HSE predicts that YOs2Ge2 (space group I4/mmm) has an enthalpy of formation of -0.48 eV atom⁻¹. SevenNet-0 (machine-learned potential) predicts that ordered NbW2.5Mo2.5 (space group C2/m) has an enthalpy of formation of -0.13 eV atom⁻¹. r²SCAN predicts that ordered NiTe0.5Se0.5 (space group Amm2) has an enthalpy of formation of -0.15 eV atom⁻¹. r2SCAN+rVV10 predicts that GaNaPo2 (space group I4/mcm) has an enthalpy of formation of -0.51 eV atom⁻¹. r²SCAN predicts that Zn4Pt2Rh (space group I4/mmm) has an enthalpy of formation of -0.52 eV atom⁻¹. r2SCAN+rVV10 gives CsKPaBr6 (space group P-31c) an enthalpy of formation of -1.85 eV atom⁻¹. r2SCAN+U gives PuLiCsBr5 (space group C2/c) an enthalpy of formation of -1.94 eV atom⁻¹. GGA-PBEsol predicts that ZrV4C4 (space group I4/m) has an enthalpy of formation of -0.62 eV atom⁻¹. r2SCAN+rVV10 gives TiTe4 (space group P4/mcc) an enthalpy of formation of -0.47 eV atom⁻¹. r2SCANh gives TiTe7Se8O32 (space group P1) an enthalpy of formation of -1.01 eV atom⁻¹. HSE06+D3(BJ) gives Bi4SOSe2Cl4 (space group Cm) an enthalpy of formation of -0.79 eV atom⁻¹. r²SCAN predicts that Al2ZrHf2 (space group P4/mbm) has an enthalpy of formation of -0.38 eV atom⁻¹. r²SCAN predicts that RuZrNbN2 (space group R3m) has an enthalpy of formation of -0.90 eV atom⁻¹. r2SCAN+rVV10 predicts that TlSbSeS (space group P-1) has an enthalpy of formation of -0.39 eV atom⁻¹. DFT-LDA gives ScHSSe (space group Cmc2_1) (remark: doubtful: it includes the strain energy of another functional's geometry) an enthalpy of formation of -1.21 eV atom⁻¹. r²SCAN predicts that Tc2CuBa3O9 (space group C2/m) has an enthalpy of formation of -2.21 eV atom⁻¹. r2SCAN+rVV10 gives NO3Br (space group P2_12_12_1) an enthalpy of formation of -0.11 eV atom⁻¹. r²SCAN predicts that Co2GeP (space group Pmn2_1) has an enthalpy of formation of -0.34 eV atom⁻¹. GGA-PBEsol predicts that NiCd2Zn3O6 (space group R3) has an enthalpy of formation of -1.10 eV atom⁻¹. r²SCAN predicts that ordered W0.5Mo0.5B (space group Pmc2_1) has an enthalpy of formation of -0.42 eV atom⁻¹. r²SCAN predicts that AuNi4Y2As3 (space group P-4m2) has an enthalpy of formation of -0.75 eV atom⁻¹. SevenNet-l3i5 (machine-learned potential) gives NiCuSrP2 (space group I-4m2) an enthalpy of formation of -0.66 eV atom⁻¹. r²SCAN gives ScCaTe2 (space group P-3m1) an enthalpy of formation of -1.56 eV atom⁻¹. vdW-DF2 gives Ni6In2Sn3Sb (space group Pmm2) an enthalpy of formation of -0.04 eV atom⁻¹.